PBEsol+DMFT predicts that VW2 (I4/mmm) has a γel of 3.324 mJ/(mol K²). PBEsol+DMFT predicts that Ir7Ni2 (P-31m) (on the lattice of Co7Ni2) has a γel of 17.865 mJ/(mol K²). PBEsol+DMFT predicts that Sc2Co3Au4 (No. 69) has a γel of 77.031 mJ/(mol K²). PBEsol+DMFT gives ZrTiZnGa (No. 119) ((001) biaxial strain, ε = -3.6%) a γel of 9.068 mJ/(mol K²). PBEsol+DMFT gives ordered CoSi0.5Ge1.5 (No. 224) a γel of 2.145 mJ/(mol K²). PBEsol+DMFT gives the (100) MgNiSi surface (No. 129) (t_film = 3.8 Å) a γel of 5.178 mJ/(mol K²). PBEsol+DMFT gives MoTlOF2 (No. 74) (ordered variant in C2/m) a γel of 17.115 mJ/(mol K²). PBEsol+DMFT gives RuZrVN2 (No. 160) a γel of 25.935 mJ/(mol K²). PBEsol+DMFT gives InFeGa (No. 63) a γel of 10.473 mJ/(mol K²). PBEsol+DMFT predicts that TiIrCoAl (F-43m) (at 16 GPa) has a γel of 18.328 mJ/(mol K²). PBEsol+DMFT predicts that the (110) surface of Hf2FeCu (Fm-3m) (4.5 Å film) has a γel of 9.752 mJ/(mol K²). PBEsol+DMFT predicts that RhIn2 (No. 123) has a γel of 3.624 mJ/(mol K²). PBEsol+DMFT gives Hf6TiMoC6N2 (No. 44) a γel of 13.17 mJ/(mol K²). PBEsol+DMFT predicts that Ni4Au3In3 (No. 10) has a γel of 16.57 mJ/(mol K²). PBEsol+DMFT gives Y3NiAl3Ge2 (No. 189) a γel of 9.324 mJ/(mol K²). PBEsol+DMFT predicts that TaNbVWTe8 (Cm) (+4.5% biaxial strain in the (100) plane, other dimensions held) has a γel of 53.24 mJ/(mol K²). PBEsol+DMFT predicts that Co2ZnSn (No. 225) ((110) biaxial strain, ε = +0.8%) has a γel of 14.796 mJ/(mol K²). PBEsol+DMFT gives LaCoAs (No. 109) a γel of 13.689 mJ/(mol K²). PBEsol+DMFT predicts that VTe2 (P63mc) has a γel of 19.605 mJ/(mol K²). PBEsol+DMFT predicts that Sc6MnAs2 (No. 189) has a γel of 11.709 mJ/(mol K²). PBEsol+DMFT predicts that ScTi2B6 (No. 191) has a γel of 4.500 mJ/(mol K²). PBEsol+DMFT predicts that Co3Pd (No. 187) (cell parameters taken from Co3Ni) has a γel of 52.64 mJ/(mol K²). PBEsol+DMFT predicts that Ti6In2ON (No. 225) has a γel of 60.72 mJ/(mol K²). In the lab, unstrained CoSi (B20, P213) shows a Sommerfeld coefficient of 1.1 mJ/(mol K²). PBEsol+DMFT gives CsCl-type CoSi (Pm-3m) (+1% uniaxial strain along [001]) a γel of 6.592 mJ/(mol K²).